First-principles data

We ran HSE06 hybrid DFT on Cd2PbSiP4 (I-42m) and found that its calculated E_g is 0.3 eV.
We ran r²SCAN+rVV10 with HSE06 band edges on Tl vacancy in TlNdS2 (R-3m) (in the growth that favours it most) and found that its ΔE_f(q = 0) with the Fermi energy at the VBM is 1.13 eV and its ΔE_f(q = -1) with the Fermi energy at the VBM is 1.14 eV.
We ran SevenNet-l3i5 (machine-learned potential) on CsBaCO3F (P-6m2) and found that its Hill-averaged shear modulus G_H is 14.96 GPa, its Hill Young's modulus E_H is 39.27 GPa, its second-order elastic constant C11 is 61.65 GPa, its second-order elastic constant C12 is 32.14 GPa, its second-order elastic constant C13 is 16.53 GPa and its second-order elastic constant C33 is 62.23 GPa.
When MnRu3 (Pmmn) is calculated with r²SCAN + SOC, the μ_orb of Mn (spins ∥ b) is 0.029 μB and the m_orb(Mn) for M ∥ c is 0.027 μB.
We ran DFT (PBEsol) on KLi6AsO6 (R-3m) and found that its lowest q = 0 optical phonon frequency ν_opt (minus sign if imaginary) is 112.4 cm-1, its average high-frequency dielectric constant is 3.296, its orientation-averaged phonon thermal conductivity at 300 K is 9.178 W m⁻¹ K⁻¹, its phonon thermal conductivity perpendicular to the c-axis at 300 K is 9.199 W m⁻¹ K⁻¹, its lattice contribution to the c-axis thermal conductivity at 300 K is 9.134 W m⁻¹ K⁻¹ and its directionally averaged lattice thermal conductivity at 300 K without isotope scattering is 9.311 W m⁻¹ K⁻¹.
When TaMoTe4 (Pmn2_1) is calculated with r²SCAN+rVV10, the density of states at the Fermi energy including spin-orbit interaction is 0.38 per eV per atom.
When Tl4Bi3InS8 (R-3m) is calculated with r²SCAN+rVV10, the energy above hull (E_hull) is 12 meV/atom, the cohesive energy per atom is 3.31 eV per atom, the mass density is 7.23 g/cm³ and the SOC-corrected formation energy is -0.444 eV per atom.
We ran r²SCAN+rVV10 with HSE06 band edges on Fm-3m HfO2(111) on P63mc GaN(10-10) and found that its VBO (film relative to the substrate) is -1.51 eV and its CBO (film relative to the substrate) is 0.720 eV. Experimentally, the interface of GaN with HfO2 has a valence band offset of 0.3 eV (in size) and a conduction band offset of 1.7 eV (HfO2's edge is the higher, ALD HfO2, XPS).
When gold(III) phosphate (C2/c) is calculated with HSE06 hybrid DFT, the calculated direct band gap is 3.64 eV.
We ran r2SCAN meta-GGA on InSnF7 (P2_1/c) and found that its avg. Bader charge (In) is 2.30 e, its avg. Bader charge (Sn) is 2.89 e and its avg. Bader charge (F) is -0.74 e.
When NiCoIr2O6 (Pmmm) is calculated with r²SCAN+U (remark: the magnetic order is undecided), the maximum local moment m_max is 2.60 μB, the saturation magnetic polarisation J_s is 0.15 T, the magnitude of the spin polarization at the Fermi level is 6 % and the ferromagnetic stabilization energy relative to the lowest competing magnetic order is -46.5 meV per magnetic atom.
When the point defect V_{Sb} in Ga2AlSb3 (I-4m2) (Wyck. 2c, x/a = 0, y/b = 0.5, z/c = 0.25) is calculated with r²SCAN+rVV10 with HSE06 band edges (remark: further charges may be stable), the charge-state transition level (+/0) referenced to the VBM is 0.29 eV, the charge-state transition level (+/0) under the CBM is 0.89 eV, the charge-state transition level (0/-) referenced to the VBM is 0.31 eV, the charge-state transition level (0/-) under the CBM is 0.87 eV, the charge-state transition level (-/3-) referenced to the VBM is 0.92 eV and the charge-state transition level (-/3-) under the CBM is 0.26 eV.
We ran r2SCAN meta-GGA on ordered AgGa0.5Al1.5 (P2_1/m) and found that its real part of the dielectric function at 633 nm is -15 and its imaginary part of the dielectric constant at a wavelength of 633 nm is 36.
We ran r2SCAN meta-GGA on Ba4SrO4 (I4mm) and found that its width of the transparency window above the lowest plasmon is 0.00 eV, its width of the hyperbolic energy window is 0.00 eV, its metric chroma (C*) is 29, its CIE L* is 46, its a* is 27 and its b* component in CIE L*a*b* color space is 12.
When Na2Pd3In (R-3m) is calculated with r2SCAN meta-GGA, the orbital-resolved DOS at E_F for Pd 4d (eV⁻¹ per Pd atom) is 0.31, the orbital-resolved DOS at E_F for In 5s (eV⁻¹ per In atom) is 0.089 and the orbital-resolved DOS at E_F for In 5p (eV⁻¹ per In atom) is 0.53.
We ran r²SCAN+rVV10 on a fcc cobalt(111)/Hf3Al3C5(0001) stack and found that its work per unit area to separate the interface into two free surfaces is 3.61 J m⁻², its shortest interatomic distance across the interface is 2.39 angstrom and its contact potential across the interface is 1.86 eV.
When the point defect H_{i} in BaSr2MgSi2O8 (P-3m1) is calculated with HSE06 hybrid DFT, the charge-state transition level (+/-) referenced to the VBM is 4.51 eV and the charge-state transition level (+/-) under the CBM is 2.15 eV.
We ran r²SCAN+U+rVV10 on Tl2InVBr6 (P-1) and found that its energy above hull (E_hull) is 117 meV/atom, its mass density is 5.47 g/cm³ and its SOC-corrected formation energy is -0.880 eV per atom.
When BaTiO(TeO3)2 (Ama2) is calculated with HSE06 hybrid DFT, the calculated E_g is 3.2 eV.
We ran HSE06 hybrid DFT on Ag on Nb's site in Ag3NbSe2S2 (Cmm2) (remark: further charges may be stable) and found that its charge-state transition level (2-/3-) referenced to the VBM is 2.14 eV and its charge-state transition level (2-/3-) under the CBM is 0.15 eV.
When Se vacancy in La2Ag2O2TeSe (P4mm) is calculated with r²SCAN with HSE06 band edges, the emission bandwidth at 300 K for electron capture by a center of charge +1 is 0.34 eV.
When AgPtAuF6 (P-31c) is calculated with r2SCAN meta-GGA, the effective mass of electrons in the (001) plane is 0.60 m_e and the electron effective mass along the c axis is 0.64 m_e.
When hole transport in lithium hexahydroxyplatinate (P-3) is calculated with r²SCAN + SOC (remark: The holes are so heavy that they may hop rather than move in bands, which the calculation assumes), the Seebeck coefficient (1e+18 cm⁻³ doping, 900 K) is 848 μV/K, the Seebeck coefficient (1e+19 cm⁻³ doping, 900 K) is 650 μV/K, the Seebeck coefficient (1e+20 cm⁻³ doping, 900 K) is 451 μV/K and the Seebeck coefficient (1e+21 cm⁻³ doping, 900 K) is 249 μV/K.
When TaNbGaC (P-3m1) is calculated with r2SCAN meta-GGA, the bulk elastic modulus is 200 GPa.